DFT results

compound	symmetry	theory	remark	result
rhombohedral InBN2	R3m, rhombohedral	r2SCAN meta-GGA	-	cell volume (hexagonal axes) 126.6 Å³; number of formula units Z 3
tetragonal W2TiGeSi5	I4mm, tetragonal	DFT (PBE)	-	unit-cell volume 255.9 Å³; number of atoms in the cell 18
monoclinic Ca2La2Ag2SeS5	Cm, monoclinic	r2SCAN meta-GGA	-	conventional cell volume 589.9 Å³; number of atoms in the cell 24
trigonal CsGeTlCl6	P312, trigonal	r2SCAN+SOC	-	unit-cell volume 319.1 Å³; number of atoms in the cell 9
tetragonal PrMnSi	P4/nmm, tetragonal	SevenNet-0 (machine-learned potential)	doubtful: it relaxed to a cell whose proportions differ from the given one's by over 8%	conventional cell volume 122.8 Å³; number of atoms in the cell 6
tetragonal Cu2ScGaS4	I-4, tetragonal	r2SCAN meta-GGA	-	volume of the unit cell 315.6 Å³; number of atoms in the cell 16; volume per atom 19.73 Å³
TiV4HgCd2	P4/nmm	r2SCAN meta-GGA	-	unit cell volume (Z = 2) 275.8 Å³
tetragonal Cu2CdTiSe4	P-42m, tetragonal	r2SCAN+rVV10	-	cell volume (Z = 1) 189.3 Å³; volume per atom 23.66 Å³
tetragonal bismuth pentafluoride	I4/m, tetragonal	r2SCAN meta-GGA	-	cell volume 179.6 Å³; number of formula units Z 2
orthorhombic CsRb2KF4	Imm2, orthorhombic	r2SCAN meta-GGA	-	unit cell volume (16 atoms) 374.1 Å³
LiPt	Pm-3m	AM05	-	unit cell volume (2 atoms) 24.50 Å³
tetragonal CuNiSn	P42/mmc, tetragonal	PET-OMat-S (machine-learned potential)	-	unit cell volume (Z = 2) 99.39 Å³